When BaSrLaBiO6 (space group Pc) (at 300 K) is calculated with DFT (r2SCAN), the phonon frequency below which 50% of the heat is carried for a grain size of 100 nm is 48 cm^-1 and the phonon frequency below which 90% of the heat is carried for a grain size of 100 nm is 189 cm^-1.
We ran DFT (r2SCAN) on Cs2AgMg2F7 (space group I4/mmm) and found that its number of electrons in occupied 5p states per Cs atom is 5.9, its centre of gravity of the occupied Cs 5p states with respect to the top of the valence band is -6.19 eV, its number of electrons in occupied 4d states per Ag atom is 10, its centre of gravity of the occupied Ag 4d states with respect to the top of the valence band is -0.23 eV, its number of electrons in occupied 2p states per F atom is 5.8 and its centre of gravity of the occupied F 2p states with respect to the top of the valence band is -2.53 eV.
We ran DFT (r2SCAN) on Rh2NbSi (space group P4/mmm) and found that its absorption cross section per unit volume of a small sphere in water from 400 to 700 nm is 11 μm²/μm³ and its absorption cross section per unit volume of a small sphere in water from 700 to 1350 nm is 4.5 μm²/μm³.
We ran DFT (r2SCAN) on Pd2Pt3Ag (space group P4/mmm) and found that its unscreened Drude plasma energy is 6.10 eV, its minimum unscreened plasma energy over polarizations is 4.86 eV, its plasmonic figure of merit −ε′/ε″ at 633 nm is 0.89, its solar energy absorption of an opaque layer is 24 %, its light transmittance τv of a 10 nm layer is 21 % and its hyperbolic window width is 0.00 eV.
When TlBrF2 (space group C2/m) is calculated with r²SCAN+rVV10, the electric field gradient (EFG) Vzz at fluorine nuclei is -9.27 ×10²¹ V/m² and the asymmetry parameter η of the F EFG tensor is 0.90.
When CuAl2Cr3S8 (space group R3m) is calculated with DFT (r2SCAN), the net spin moment is 0.00 μB/atom.
When Cu2NiSn (space group P4/mmm) (-3% uniaxial strain along [110]) is calculated with PBEsol+DMFT, the maximum long-time d-shell magnetic moment in the paramagnetic phase is 0.056 μB, the maximum equal-time d-shell moment is 0.929 μB and the effective mass enhancement is 1.148.
When La2Ni2AsP (space group P-6m2) is calculated with MACE-MPA-0 (machine-learned potential), the lowest optical-branch frequency at the BZ center (negative for an imaginary mode) is 82.53 cm^-1.
We ran HSE12s on Zr2Ti3VO2 (space group Imm2) and found that its calculated E_gap is 0.00 eV.
When La3Zn2Al9 (space group Immm) is calculated with DFT (r2SCAN) (remark: metallic, and in good metals electrons carry most of the heat), the bulk-to-shear modulus ratio is 1.38, the compressional wave velocity is 5.67 km s⁻¹, the S-wave velocity VS is 3.44 km s⁻¹, the Debye velocity is 3.80 km s⁻¹, the Debye characteristic temperature is 412 K and the κL,min is 0.93 W/mK.
We ran DFT (r2SCAN) on L11 PtAg (space group R-3m) and found that its electric field gradient (EFG) Vzz at silver nuclei is -5.56 ×10²¹ V/m² and its asymmetry parameter η of the Ag EFG tensor is 0.00.
We ran DFT (r2SCAN) on Pd7SnSb2Te2 (space group I4/mmm) and found that its electric field gradient (EFG) Vzz at tin nuclei is 1.66 ×10²¹ V/m², its asymmetry parameter η of the Sn EFG tensor is 0.00, its electric field gradient (EFG) Vzz at antimony nuclei is -18.9 ×10²¹ V/m², its asymmetry parameter η of the Sb EFG tensor is 0.00, its Sb quadrupolar coupling constant CQ (absolute value) is 248 MHz and its frequency of the uppermost Sb NQR line is 74.5 MHz.
When C4H22Cl3O10Pr (space group P-1) is calculated with r²SCAN+rVV10 shifted to the HSE06 gap, the RI at 589 nm (vibration direction 41° from b) is 1.60, the 589 nm refractive index along an indicatrix axis inclined at 36° to a is 1.60 and the principal refractive index at 589 nm (axis inclined 18° to c) is 1.62.
When Ge4Se9 (space group Pca21) is calculated with r²SCAN+rVV10 shifted to the HSE06 gap, the RI at 589 nm (along a) is 2.95, the nb(589 nm) is 2.75 and the refractive index nc at 589 nm is 2.62.
When ThCr2Si2-type BaRh2As2 (space group I4/mmm) (+2% uniaxial strain along [001]) is calculated with DFT-PBEsol, the calculated E_gap is 0.00 eV.
When ThGa (space group Pnma) is calculated with DFT (r2SCAN), the colour parameter L* is 82, the color coordinate a* is 1, the b* (CIELAB color) is -1 and the CIELAB chroma C* is 1.
When NiCuIn4 (space group P4/mmm) is calculated with DFT-PBEsol, the ρλ along the c-axis is 10.64 10⁻¹⁶ Ω m².
We ran DFT (r2SCAN) on Ca6Mg5Ag (space group Cmmm) and found that its ωp is 4.63 eV, its √⟨v_F²⟩ is 5.77 ×10⁵ m/s, its electrical resistivity times electron MFP is 14.3 ×10⁻¹⁶ Ω m², its minimum plasma frequency is 4.32 eV, its max. plasma freq. is 5.18 eV and its ρ0λ along the best axis is 12.0 ×10⁻¹⁶ Ω m².
We ran DFT (r2SCAN) on Cs3HgCd2F9 (space group P-3m1) and found that its ΔE_hull is 0.0 meV per atom, its cohesion energy is 3.39 eV per atom, its density is 6.00 g/cm3 and its formation energy with SOC is -2.548 eV per atom.
We ran DFT (r2SCAN) on anti-CdI2-type tantalum hemicarbide (+1.2% shear strain between [11-20] and [1-100]) (remark: doubtful) and found that its mean Fermi velocity ⟨vF⟩ is 4.537 10⁵ m/s.
We ran DFT (r2SCAN) on MoRh6In (space group P4/mmm) (remark: metallic, and in good metals electrons carry most of the heat) and found that its bulk-to-shear modulus ratio is 1.98, its compressional wave velocity is 5.88 km s⁻¹, its S-wave velocity VS is 3.23 km s⁻¹, its Debye velocity is 3.60 km s⁻¹, its Debye characteristic temperature is 439 K and its κL,min is 1.2 W/mK.
When CaLuScZrS6 (space group C2) is calculated with DFT (r2SCAN), the bulk modulus K is 46 GPa.
When Pb2Cu2Br7 (space group C2/m) is calculated with r²SCAN+rVV10, the ΔE_hull is 94 meV per atom, the cohesion energy is 2.93 eV per atom, the density is 5.14 g/cm3 and the formation energy with SOC is -0.617 eV per atom.
We ran DFT (r2SCAN) on Au3Cd (space group Pm-3m) and found that its real dielectric function ε1(633 nm) is -11 and its dielectric loss factor ε″ at 633 nm wavelength is 4.9.